Computed values

Q: What does r2SCAN+DMFT at 600 K with a fixed double counting give for ThCo₂Si₂ (I4/mmm) (double counting: fixed, bands: r2scan, kelvin: 600)?
A: The magnetic-ion contribution to the states at the poorer edge of the DMFT gap (0 if there is no gap or a wide band sets it) is 0.00 %.

Q: What does r2SCAN+DMFT at 600 K with a fixed double counting give for Mn₆Si₂B (P-62m)?
A: The magnetic-ion contribution to the states at the poorer edge of the DMFT gap (0 if there is no gap or a wide band sets it) is 0.00 %.

Task: estimate the PBEsol+DMFT at 600 K with a fixed double counting result for Ti₅Co₂AlC₅ (P4/mmm) (double counting: fixed, bands: pbesol, kelvin: 600).
Answer: magnetic-ion contribution to the states at the poorer edge of the DMFT gap (0 if there is no gap or a wide band sets it) 0.00 %

Task: estimate the r2SCAN+DMFT at 600 K with a fixed double counting result for LiMgSc₅V₂N₈ (P2/m).
Answer: magnetic-ion contribution to the states at the poorer edge of the DMFT gap (0 if there is no gap or a wide band sets it) 0.00 %

Task: estimate the PBEsol+DMFT at 600 K with a fixed double counting result for LiY₂CoC₂ (P4₂/mnm) (double counting: fixed, bands: pbesol, kelvin: 600).
Answer: magnetic-ion contribution to the states at the poorer edge of the DMFT gap (0 if there is no gap or a wide band sets it) 0.00 %

Q: What does r2SCAN+DMFT at 600 K with a fixed double counting give for SrCa₂Fe₆As₆ (C2/m)?
A: The magnetic-ion contribution to the states at the poorer edge of the DMFT gap (0 if there is no gap or a wide band sets it) is 0.00 %.

Q: What does r2SCAN+DMFT at 600 K with U = 5.3 eV and a fixed double counting give for Nb₇Mn₄Pd₂ (C2/m) (u: 5.3, double counting: fixed, bands: r2scan, kelvin: 600)?
A: The magnetic-ion contribution to the states at the poorer edge of the DMFT gap (0 if there is no gap or a wide band sets it) is 0.00 %.

Q: What does PBEsol+DMFT at 600 K give for santarosaite (copper metaborate) (double counting: following, bands: pbesol, kelvin: 600)?
A: The magnetic-ion contribution to the states at the poorer edge of the DMFT gap (0 if there is no gap or a wide band sets it) is 35 %.